{"formula": "Eu", "sg": "Im-3m, no. 229", "xc": "B3LYP", "remark": "in the listed cell's axes, as a mean over any domains of the calculated Cmme structure", "elastic modulus C11 [GPa]": 16.5, "elastic modulus C12 [GPa]": 9.83, "elastic modulus C13 [GPa]": 9.83, "elastic modulus C33 [GPa]": 16.5, "elastic modulus C44 [GPa]": 15.3, "elastic modulus C66 [GPa]": 15.3}
{"formula": "C", "sg": "I4/mmm, no. 139", "xc": "rev-vdW-DF2", "remark": "doubtful: the cell is unstable against strain in DFT", "elastic modulus C11 [GPa]": -75.96, "elastic modulus C12 [GPa]": 645.1, "elastic modulus C13 [GPa]": -2.01, "elastic modulus C33 [GPa]": 112.4, "elastic modulus C44 [GPa]": -11.51}